{"compound": "hexagonal TiIrGa", "space_group": "P-62m, hexagonal", "method": "r2SCAN meta-GGA", "Ti 3d PDOS at EF (states/eV/Ti atom)": 0.24, "Ir 5d PDOS at EF (states/eV/Ir atom)": 0.066, "Ga 4s PDOS at EF (states/eV/Ga atom)": 0.007, "Ga 4p PDOS at EF (states/eV/Ga atom)": 0.089}
{"compound": "rock-salt PrP", "method": "r2SCAN+rVV10", "Pr 5d PDOS at EF (states/eV/Pr atom)": 0.068, "P 3p PDOS at EF (states/eV/P atom)": 0.096}
{"compound": "Au4Ga2Sn", "space_group": "Cmmm", "method": "r2SCAN meta-GGA", "Au 5d PDOS at EF (states/eV/Au atom)": 0.092, "Ga 4s PDOS at EF (states/eV/Ga atom)": 0.15, "Ga 4p PDOS at EF (states/eV/Ga atom)": 0.32, "Sn 5s PDOS at EF (states/eV/Sn atom)": 0.11, "Sn 5p PDOS at EF (states/eV/Sn atom)": 0.44}
{"compound": "orthorhombic Zr₂TaRu", "space_group": "Imm2, orthorhombic", "method": "r2SCAN meta-GGA", "Zr 4d PDOS at EF (states/eV/Zr atom)": 0.72, "Ta 5d PDOS at EF (states/eV/Ta atom)": 1.01, "Ru 4d PDOS at EF (states/eV/Ru atom)": 0.30}